Within r2SCAN meta-GGA, NbCuZn in P21/m is found to have a states at the Fermi level of 0.52 per eV per atom.
LaYRh4In2 in P-6m2 was studied in r2SCAN meta-GGA, where its states at the Fermi level equals 0.52 per eV per atom.
Within r2SCAN meta-GGA, Hf5Ga2Bi in I4/mcm is found to have a states at the Fermi level of 0.82 per eV per atom.
ScZr2Rh in I4/mmm was studied in r2SCAN meta-GGA, where its states at the Fermi level equals 1.17 per eV per atom.
Within r2SCAN meta-GGA, Sr2CoCuSn4 in Amm2 is found to have a states at the Fermi level of 0.40 per eV per atom.
TlNiRu2O8 in C2/m was studied in r2SCAN+U, where its states at the Fermi level equals 0.29 per eV per atom.
MgZnRhO4 in Imma was studied in r2SCAN meta-GGA, where its states at the Fermi level equals 0.13 per eV per atom.
Sr3Tl5 in Cmcm was studied in r2SCAN meta-GGA, where its states at the Fermi level equals 0.50 per eV per atom.
Pt2ZrAl in P63/mmc was studied in r2SCAN meta-GGA, where its states at the Fermi level equals 0.57 per eV per atom.
Within r2SCAN meta-GGA, NbPd4Au2 in P1 is found to have a states at the Fermi level of 0.52 per eV per atom.
Within r2SCAN meta-GGA, Hf6NiSb2 in P-62m is found to have a states at the Fermi level of 0.54 per eV per atom.
Sc4ZnGa3 in Pmm2 was studied in r2SCAN meta-GGA, where its states at the Fermi level equals 0.66 per eV per atom.